[DFT-HSE06] MgCd3O4 in Pmmm, O vacancy, site 1e at 0 0.5 0 (remark: further charges may be stable): transition level ε(2+/+) measured from the VBM = 1.27 eV, transition level ε(2+/+) measured down from the CBM = 0.01 eV, transition level ε(+/0) measured from the VBM = 1.29 eV, transition level ε(+/0) measured down from the CBM = 0.00 eV
[DFT-r2SCAN] α-quartz silica in P3_221, O–O defect pair (O_i–O_i) (remark: O_i–O_i(-3) is lower with its parts further apart; O_i–O_i(-3) may not be converged): transition level ε(2-/3-) measured from the VBM = 5.99 eV
[DFT-HSE06] In3GaO6 in R-3, Mg on the In site (Mg_In): transition level ε(2+/+) measured from the VBM = 0.56 eV, transition level ε(2+/+) measured down from the CBM = 2.43 eV, transition level ε(+/-) measured from the VBM = 0.94 eV, transition level ε(+/-) measured down from the CBM = 2.06 eV
[DFT-r2SCAN] CaF2 in Fm-3m, O on F's site next to interstitial F (remark: O_F–F_i(+2) has rearranged away from the named sites; O_F–F_i(+1) has rearranged away from the named sites): transition level ε(2+/+) measured from the VBM = -0.80 eV
[DFT-HSE06] potassium disilicate (K2Si2O5) in Cc, Al on the Si site (Al_Si), at (0.1, 0.27, 0.22), Wyckoff 4a: transition level ε(0/-) measured from the VBM = 1.91 eV, transition level ε(0/-) measured down from the CBM = 4.26 eV
[PBE0] h-boron nitride, Mg–Mg defect pair (Mg_B–Mg_B) (remark: the host may rearrange around Mg_B–Mg_B(+1); Mg_B–Mg_B can rearrange into a lower defect): transition level ε(+/0) measured from the VBM = 1.42 eV
[r²SCAN with HSE06 band edges] W2O3(PO4)2 in Pnma, Mo on the W site (Mo_W), on the 4c site with fractional coordinates (0.2, 0.25, 0.6) (remark: Its formation energy is below zero at every Fermi level, so either the crystal takes up this defect in bulk, or a competing phase that would limit it isn't listed): transition level ε(0/-) measured from the VBM = 3.30 eV, transition level ε(0/-) measured down from the CBM = 0.66 eV
[DFT-HSE06] AgMg2GaS4 in I-42m, Mg vacancy (remark: further charges may be stable): transition level ε(-/2-) measured from the VBM = 1.24 eV, transition level ε(-/2-) measured down from the CBM = 2.03 eV
[r²SCAN+rVV10 with HSE06 band edges] MgCd4S5 in I-4, S self-interstitial (S_i): transition level ε(2+/+) measured from the VBM = 0.26 eV, transition level ε(2+/+) measured down from the CBM = 2.33 eV, transition level ε(+/0) measured from the VBM = 0.56 eV, transition level ε(+/0) measured down from the CBM = 2.02 eV
[DFT-HSE06] sulvanite Cu3VS4, P on the S site (P_S): transition level ε(0/-) measured from the VBM = 0.77 eV, transition level ε(0/-) measured down from the CBM = 1.27 eV
[DFT-HSE06] STO (SrTiO3) in Imma, Ni on the Ti site (Ni_Ti) (remark: further charges may be stable; By its imaginary polar vibration the perfect crystal would distort at 0 K, and these numbers are for the undistorted form): transition level ε(0/2-) measured from the VBM = 0.85 eV, transition level ε(0/2-) measured down from the CBM = 2.53 eV
[r²SCAN with HSE06 band edges] zinc blende GeSi, Na on the Ge site (Na_Ge) (remark: further charges may be stable): transition level ε(0/-) measured from the VBM = 0.03 eV, transition level ε(0/-) measured down from the CBM = 1.07 eV, transition level ε(-/2-) measured from the VBM = 0.73 eV, transition level ε(-/2-) measured down from the CBM = 0.37 eV
[DFT-r2SCAN] 2H-WSe2 in P63/mmc, Mo on W's site next to a vacancy of Se: transition level ε(0/-) measured from the VBM = 0.80 eV
[DFT-HSE06] tantalum(V) nitride (Ta3N5) in Cmcm, Cr on the Ta site (Cr_Ta), 8f lattice site located at 0, 0.13, 0.56: transition level ε(+/0) measured from the VBM = 0.38 eV, transition level ε(+/0) measured down from the CBM = 1.85 eV, transition level ε(0/-) measured from the VBM = 0.70 eV, transition level ε(0/-) measured down from the CBM = 1.53 eV, transition level ε(-/2-) measured from the VBM = 1.02 eV, transition level ε(-/2-) measured down from the CBM = 1.22 eV
[r²SCAN+rVV10 with HSE06 band edges] CaAgSbTe3 in P2_1/m, vacancy on the Ca sublattice (V_Ca): transition level ε(0/-) measured from the VBM = 0.00 eV, transition level ε(0/-) measured down from the CBM = 1.21 eV, transition level ε(-/2-) measured from the VBM = 0.01 eV, transition level ε(-/2-) measured down from the CBM = 1.21 eV
[DFT-HSE06] La3AlO6 in Cmc2_1, vacancy on the O sublattice (V_O), crystallographic site 8b, atomic coordinates (0.16, 0.01, 0.27): transition level ε(2+/+) measured from the VBM = 3.53 eV, transition level ε(2+/+) measured down from the CBM = 2.27 eV, transition level ε(+/0) measured from the VBM = 4.69 eV, transition level ε(+/0) measured down from the CBM = 1.11 eV, transition level ε(0/-) measured from the VBM = 5.46 eV, transition level ε(0/-) measured down from the CBM = 0.34 eV